When monoclinic KClO3 is calculated with r²SCAN, the electrons per atom (filled shells, K 3p) is 6.0, the band centre from the valence band top (filled shells, K 3p) is -10.86 eV, the electrons per atom (filled shells, Cl 3p) is 2.4, the band centre from the valence band top (filled shells, Cl 3p) is -6.62 eV, the electrons per atom (filled shells, O 2p) is 4.8 and the band centre from the valence band top (filled shells, O 2p) is -2.55 eV.
When K2BaHg2Se4 (space group C2/m) is calculated with r2SCAN+rVV10, the electrons per atom (filled shells, Se 4p) is 5.1 and the band centre from the valence band top (filled shells, Se 4p) is -1.53 eV.
We ran r²SCAN on hexagonal Y3Co8Sn4 (space group P6_3mc) and found that its electrons per atom (filled shells, Sn 5p) is 3.2 and its band centre from the Fermi level (filled shells, Sn 5p) is -3.28 eV.
We ran r²SCAN on rhombohedral La3BiSn4O14 (space group R-3m) and found that its electrons per atom (filled shells, O 2p) is 4.9 and its band centre from the valence band top (filled shells, O 2p) is -1.78 eV.
When cubic Ir7Si (space group Fm-3m) is calculated with r²SCAN, the electrons per atom (filled shells, Ir 5d) is 7.9, the band centre from the Fermi level (filled shells, Ir 5d) is -3.82 eV, the electrons per atom (filled shells, Si 3p) is 2.7 and the band centre from the Fermi level (filled shells, Si 3p) is -5.74 eV.
We ran r²SCAN on LaCoNi2Ga4 (space group R-3m) and found that its electrons per atom (filled shells, La 5d) is 2.1, its band centre from the Fermi level (filled shells, La 5d) is -1.99 eV, its electrons per atom (filled shells, La 4f) is 0.1, its band centre from the Fermi level (filled shells, La 4f) is -1.33 eV, its electrons per atom (filled shells, Co 3d) is 7.9 and its band centre from the Fermi level (filled shells, Co 3d) is -2.10 eV.
We ran r²SCAN on monoclinic YSbO2S (space group P2_1/m) and found that its electrons per atom (filled shells, Y 4d) is 1.4, its band centre from the valence band top (filled shells, Y 4d) is -3.79 eV, its electrons per atom (filled shells, Sb 5s) is 1.6, its band centre from the valence band top (filled shells, Sb 5s) is -7.13 eV, its electrons per atom (filled shells, Sb 5p) is 1.6 and its band centre from the valence band top (filled shells, Sb 5p) is -4.57 eV.
When rhombohedral NiAu3As8 (space group R-3) is calculated with r²SCAN, the electrons per atom (filled shells, Ni 3d) is 8.7, the band centre from the Fermi level (filled shells, Ni 3d) is -2.67 eV, the electrons per atom (filled shells, Au 5d) is 9.3, the band centre from the Fermi level (filled shells, Au 5d) is -5.72 eV, the electrons per atom (filled shells, As 4s) is 1.8 and the band centre from the Fermi level (filled shells, As 4s) is -11.18 eV.
When tetragonal NiAuZn6 (space group P4/mmm) is calculated with r²SCAN, the electrons per atom (filled shells, Ni 3d) is 9.1, the band centre from the Fermi level (filled shells, Ni 3d) is -1.81 eV, the electrons per atom (filled shells, Au 5d) is 9.8, the band centre from the Fermi level (filled shells, Au 5d) is -5.55 eV, the electrons per atom (filled shells, Zn 3d) is 10 and the band centre from the Fermi level (filled shells, Zn 3d) is -7.92 eV.
When La2Pd9Ga (space group Cmmm) is calculated with r²SCAN, the electrons per atom (filled shells, La 5d) is 1.8, the band centre from the Fermi level (filled shells, La 5d) is -2.81 eV, the electrons per atom (filled shells, La 4f) is 0.2, the band centre from the Fermi level (filled shells, La 4f) is -2.18 eV, the electrons per atom (filled shells, Pd 4d) is 9.3 and the band centre from the Fermi level (filled shells, Pd 4d) is -2.75 eV.
We ran r²SCAN on monoclinic Ba8IrAu2 (space group C2/m) and found that its electrons per atom (filled shells, Ba 5p) is 6.0, its band centre from the Fermi level (filled shells, Ba 5p) is -14.39 eV, its electrons per atom (filled shells, Ir 5d) is 8.9, its band centre from the Fermi level (filled shells, Ir 5d) is -1.88 eV, its electrons per atom (filled shells, Au 5d) is 9.8 and its band centre from the Fermi level (filled shells, Au 5d) is -4.77 eV.
When orthorhombic KP4N7 (space group Pnma) is calculated with r²SCAN, the electrons per atom (filled shells, K 3p) is 6.0, the band centre from the valence band top (filled shells, K 3p) is -12.21 eV, the electrons per atom (filled shells, P 3p) is 1.5, the band centre from the valence band top (filled shells, P 3p) is -7.24 eV, the electrons per atom (filled shells, N 2p) is 4.3 and the band centre from the valence band top (filled shells, N 2p) is -3.85 eV.
We ran r2SCAN+rVV10 on hexagonal Y6ZnBi2 (space group P-62m) and found that its electrons per atom (filled shells, Y 4d) is 2.2, its band centre from the Fermi level (filled shells, Y 4d) is -1.68 eV, its electrons per atom (filled shells, Zn 3d) is 9.9, its band centre from the Fermi level (filled shells, Zn 3d) is -7.00 eV, its electrons per atom (filled shells, Bi 6s) is 1.6 and its band centre from the Fermi level (filled shells, Bi 6s) is -11.55 eV.
We ran r2SCAN+rVV10 on monoclinic Ta2TeSe2 (space group C2/m) and found that its electrons per atom (filled shells, Ta 5d) is 4.0, its band centre from the Fermi level (filled shells, Ta 5d) is -2.59 eV, its electrons per atom (filled shells, Te 5s) is 1.8, its band centre from the Fermi level (filled shells, Te 5s) is -11.81 eV, its electrons per atom (filled shells, Te 5p) is 4.1 and its band centre from the Fermi level (filled shells, Te 5p) is -3.68 eV.
When tetragonal La4Sn2C (space group I4/mmm) is calculated with r²SCAN, the electrons per atom (filled shells, La 5d) is 1.9, the electrons per atom (filled shells, La 4f) is 0.2, the band centre from the Fermi level (filled shells, La 4f) is -1.26 eV, the electrons per atom (filled shells, Sn 5s) is 1.4, the band centre from the Fermi level (filled shells, Sn 5s) is -6.72 eV and the electrons per atom (filled shells, Sn 5p) is 3.2.
When monoclinic CsYTiS4 (space group P2_1/m) is calculated with r2SCAN+rVV10, the electrons per atom (filled shells, Cs 5p) is 6.0, the band centre from the valence band top (filled shells, Cs 5p) is -7.39 eV, the electrons per atom (filled shells, Y 4d) is 1.7, the electrons per atom (filled shells, Ti 3d) is 2.7, the electrons per atom (filled shells, S 3p) is 4.7 and the band centre from the valence band top (filled shells, S 3p) is -1.71 eV.
When Ba3Ga3Si2 (space group Cmcm) is calculated with r²SCAN, the electrons per atom (filled shells, Ba 5p) is 6.0, the band centre from the Fermi level (filled shells, Ba 5p) is -13.91 eV, the electrons per atom (filled shells, Ga 4s) is 1.3, the band centre from the Fermi level (filled shells, Ga 4s) is -6.51 eV, the electrons per atom (filled shells, Ga 4p) is 2.6 and the band centre from the Fermi level (filled shells, Ga 4p) is -2.58 eV.
When RbCdSnCl5 (space group C2/c) is calculated with r2SCAN+rVV10, the electrons per atom (filled shells, Sn 5p) is 1.3, the electrons per atom (filled shells, Cl 3p) is 5.6 and the band centre from the valence band top (filled shells, Cl 3p) is -2.80 eV.
When CsNiRhBr6 (space group P312) is calculated with r2SCAN+U+rVV10, the electrons per atom (filled shells, Cs 5p) is 6.0, the band centre from the valence band top (filled shells, Cs 5p) is -7.50 eV, the electrons per atom (filled shells, Ni 3d) is 8.3, the band centre from the valence band top (filled shells, Ni 3d) is -3.59 eV, the electrons per atom (filled shells, Rh 4d) is 7.8 and the band centre from the valence band top (filled shells, Rh 4d) is -1.89 eV.
We ran r2SCAN+U on monoclinic CaFeGe2O6 (space group P2_1/c) and found that its electrons per atom (filled shells, O 2p) is 5.1 and its band centre from the valence band top (filled shells, O 2p) is -4.42 eV.
We ran r2SCAN+rVV10 on monoclinic CsAsSe2 (space group P2_1/c) and found that its electrons per atom (filled shells, Cs 5p) is 6.0, its band centre from the valence band top (filled shells, Cs 5p) is -7.98 eV, its electrons per atom (filled shells, As 4s) is 1.8, its band centre from the valence band top (filled shells, As 4s) is -10.48 eV, its electrons per atom (filled shells, As 4p) is 2.9 and its electrons per atom (filled shells, Se 4p) is 4.6.
When Ti6MoBi2 (space group P-62m) is calculated with r²SCAN, the electrons per atom (filled shells, Ti 3d) is 2.9, the band centre from the Fermi level (filled shells, Ti 3d) is -1.52 eV, the electrons per atom (filled shells, Mo 4d) is 5.5, the band centre from the Fermi level (filled shells, Mo 4d) is -2.35 eV, the electrons per atom (filled shells, Bi 6s) is 1.6 and the band centre from the Fermi level (filled shells, Bi 6s) is -11.98 eV.
When monoclinic Tl2Au2UTe4 (space group C2/m) is calculated with r2SCAN+rVV10, the electrons per atom (filled shells, U 5f) is 3.0, the band centre from the valence band top (filled shells, U 5f) is -0.75 eV, the electrons per atom (filled shells, Te 5s) is 1.7, the band centre from the valence band top (filled shells, Te 5s) is -11.37 eV, the electrons per atom (filled shells, Te 5p) is 4.3 and the band centre from the valence band top (filled shells, Te 5p) is -2.79 eV.
We ran r²SCAN on tetragonal Ti2MoSn (space group P4/mmm) and found that its electrons per atom (filled shells, Ti 3d) is 2.9, its band centre from the Fermi level (filled shells, Ti 3d) is -1.75 eV, its electrons per atom (filled shells, Mo 4d) is 5.5, its band centre from the Fermi level (filled shells, Mo 4d) is -1.88 eV, its electrons per atom (filled shells, Sn 5s) is 1.3 and its band centre from the Fermi level (filled shells, Sn 5s) is -8.66 eV.